Computed values

- YFeB2 (space group Pnma, No. 62): r2SCAN meta-GGA magnitude of e²qQ/h at the B site 0.395 MHz, highest NQR transition frequency for B 0.202 MHz
- CsCeCoSe3 (space group Cmcm): r2SCAN+rVV10 magnitude of e²qQ/h at the Co site 11.3 MHz, highest NQR transition frequency for Co 2.19 MHz
- Li2Ba2UO6 (space group R-3m, No. 166): r2SCAN meta-GGA magnitude of e²qQ/h at the O site 0.559 MHz, highest NQR transition frequency for O 0.161 MHz
- CaGa2As2 (space group R-3m): r2SCAN meta-GGA magnitude of e²qQ/h at the Ga site 27.2 MHz, highest NQR transition frequency for Ga 13.6 MHz, Vzz(As) -8.01 ×10²¹ V/m², EFG asymmetry parameter η at the As site 0.00, magnitude of e²qQ/h at the As site 60.3 MHz, highest NQR transition frequency for As 30.1 MHz
- SrPd4Si4 (space group P42/nmc): r2SCAN meta-GGA magnitude of e²qQ/h at the Pd site 20.3 MHz, highest NQR transition frequency for Pd 5.74 MHz, Vzz(Si) -3.46 ×10²¹ V/m², EFG asymmetry parameter η at the Si site 0.52
- Cs3RbCo2Cl8 (space group P-3m1, No. 164): r2SCAN+U+rVV10 magnitude of e²qQ/h at the Co site 9.84 MHz, highest NQR transition frequency for Co 2.11 MHz
- LaAcInN3 (space group P21/m, No. 11): r2SCAN meta-GGA magnitude of e²qQ/h at the In site 178 MHz, highest NQR transition frequency for In 28.9 MHz, Vzz(Ac) 9.34 ×10²¹ V/m², EFG asymmetry parameter η at the Ac site 0.69
- LaAl2 (space group P6/mmm, No. 191): r2SCAN meta-GGA magnitude of e²qQ/h at the Al site 2.66 MHz, highest NQR transition frequency for Al 0.797 MHz
- BaPdIn2 (space group Cmcm, No. 63): r2SCAN meta-GGA magnitude of e²qQ/h at the Pd site 122 MHz, highest NQR transition frequency for Pd 36.5 MHz, Vzz(In) 8.73 ×10²¹ V/m², EFG asymmetry parameter η at the In site 0.15, magnitude of e²qQ/h at the In site 163 MHz, highest NQR transition frequency for In 27.1 MHz
- RbSrAs (space group P4/nmm, No. 129): r2SCAN+rVV10 magnitude of e²qQ/h at the Sr site 30.1 MHz, highest NQR transition frequency for Sr 5.01 MHz, Vzz(As) 3.05 ×10²¹ V/m², EFG asymmetry parameter η at the As site 0.00, magnitude of e²qQ/h at the As site 23.0 MHz, highest NQR transition frequency for As 11.5 MHz
- LaSc2Ag2In2 (space group R-3m, No. 166): r2SCAN meta-GGA magnitude of e²qQ/h at the Sc site 9.59 MHz, highest NQR transition frequency for Sc 2.05 MHz, Vzz(Ag) 1.90 ×10²¹ V/m², EFG asymmetry parameter η at the Ag site 0.00, Vzz(In) -4.05 ×10²¹ V/m², EFG asymmetry parameter η at the In site 0.00
- LiCaMnH8 (space group I-4): r2SCAN meta-GGA magnitude of e²qQ/h at the Ca site 1.27 MHz, highest NQR transition frequency for Ca 0.272 MHz, Vzz(Mn) 7.15 ×10²¹ V/m², EFG asymmetry parameter η at the Mn site 0.00, magnitude of e²qQ/h at the Mn site 57.1 MHz, highest NQR transition frequency for Mn 17.1 MHz
- TaNbO4 (space group I41md, No. 109): r2SCAN meta-GGA magnitude of e²qQ/h at the Nb site 15.8 MHz, highest NQR transition frequency for Nb 2.60 MHz
- Tb2Ni2Zn (space group Immm): r2SCAN meta-GGA magnitude of e²qQ/h at the Zn site 22.3 MHz, highest NQR transition frequency for Zn 6.28 MHz
- Ba2Pd3InSn4 (space group P-4m2): r2SCAN meta-GGA magnitude of e²qQ/h at the In site 126 MHz, highest NQR transition frequency for In 21.1 MHz
- K2MgPuCl6 (space group P21/c, No. 14): r2SCAN+U magnitude of e²qQ/h at the Mg site 1.10 MHz, highest NQR transition frequency for Mg 0.331 MHz
- C10H26IKN2O6 (space group P-1): r2SCAN+rVV10 magnitude of e²qQ/h at the N site 0.108 MHz, highest NQR transition frequency for N 0.095 MHz, Vzz(I) -2.77 ×10²¹ V/m², EFG asymmetry parameter η at the I site 0.10, magnitude of e²qQ/h at the I site 46.2 MHz, highest NQR transition frequency for I 13.8 MHz
- Sc4MgCo (space group F-43m, No. 216): r2SCAN meta-GGA magnitude of e²qQ/h at the Co site 71.6 MHz, highest NQR transition frequency for Co 15.3 MHz
- Sc14HfIn (space group P4/mmm, No. 123): r2SCAN meta-GGA magnitude of e²qQ/h at the In site 1.98 MHz, highest NQR transition frequency for In 0.331 MHz
- Ta4CrSi3 (space group I4/mcm): r2SCAN meta-GGA magnitude of e²qQ/h at the Cr site 10.1 MHz, highest NQR transition frequency for Cr 5.07 MHz
- Mg3Bi (space group P63/mmc): r2SCAN meta-GGA magnitude of e²qQ/h at the Bi site 126 MHz, highest NQR transition frequency for Bi 21.0 MHz
- BaRuGa2Al (space group P4/mmm, No. 123): r2SCAN meta-GGA magnitude of e²qQ/h at the Ru site 4.58 MHz, highest NQR transition frequency for Ru 1.38 MHz, Vzz(Ga) -19.9 ×10²¹ V/m², EFG asymmetry parameter η at the Ga site 0.10, magnitude of e²qQ/h at the Ga site 82.2 MHz, highest NQR transition frequency for Ga 41.2 MHz
- TlSrMnBr6 (space group P-3, No. 147): r2SCAN+U+rVV10 magnitude of e²qQ/h at the Mn site 21.4 MHz, highest NQR transition frequency for Mn 6.41 MHz
- CaNiIn2 (space group Cmcm, No. 63): r2SCAN meta-GGA magnitude of e²qQ/h at the Ni site 7.74 MHz, highest NQR transition frequency for Ni 3.93 MHz, Vzz(In) 9.45 ×10²¹ V/m², EFG asymmetry parameter η at the In site 0.31, magnitude of e²qQ/h at the In site 176 MHz, highest NQR transition frequency for In 29.2 MHz
- RbBaHgBr5 (space group C2/c, No. 15): r2SCAN+rVV10 magnitude of e²qQ/h at the Ba site 58.6 MHz, highest NQR transition frequency for Ba 29.3 MHz
- CsPuSF2 (space group Cmcm, No. 63): r2SCAN meta-GGA magnitude of e²qQ/h at the S site 3.05 MHz, highest NQR transition frequency for S 1.53 MHz, Vzz(F) 2.50 ×10²¹ V/m², EFG asymmetry parameter η at the F site 0.05
- RbBe2MoF8 (space group R-3): r2SCAN+U magnitude of e²qQ/h at the Be site 0.550 MHz, highest NQR transition frequency for Be 0.275 MHz, Vzz(Mo) -1.44 ×10²¹ V/m², EFG asymmetry parameter η at the Mo site 0.00, magnitude of e²qQ/h at the Mo site 0.765 MHz, highest NQR transition frequency for Mo 0.229 MHz
- CrTa2F12 (space group P-1, No. 2): r2SCAN+U+rVV10 magnitude of e²qQ/h at the Ta site 910 MHz, highest NQR transition frequency for Ta 192 MHz
- LaTa2Al4 (space group I4/mmm, No. 139): r2SCAN meta-GGA magnitude of e²qQ/h at the Ta site 1711 MHz, highest NQR transition frequency for Ta 367 MHz, Vzz(Al) -2.70 ×10²¹ V/m², EFG asymmetry parameter η at the Al site 0.39, magnitude of e²qQ/h at the Al site 9.59 MHz, highest NQR transition frequency for Al 2.80 MHz
- BaRhBiAs (space group P4/nmm): r2SCAN+rVV10 magnitude of e²qQ/h at the As site 21.2 MHz, highest NQR transition frequency for As 10.6 MHz
- Zn4B6O12Te (space group I-43m, No. 217): r2SCAN meta-GGA magnitude of e²qQ/h at the B site 0.136 MHz, highest NQR transition frequency for B 0.068 MHz, Vzz(O) -9.69 ×10²¹ V/m², EFG asymmetry parameter η at the O site 0.89, magnitude of e²qQ/h at the O site 6.00 MHz, highest NQR transition frequency for O 1.62 MHz
- LiPd2AgH2 (space group Cmmm): r2SCAN meta-GGA magnitude of e²qQ/h at the Pd site 139 MHz, highest NQR transition frequency for Pd 41.7 MHz, Vzz(Ag) 6.50 ×10²¹ V/m², EFG asymmetry parameter η at the Ag site 0.34, Vzz(H) -0.14 ×10²¹ V/m², EFG asymmetry parameter η at the H site 0.02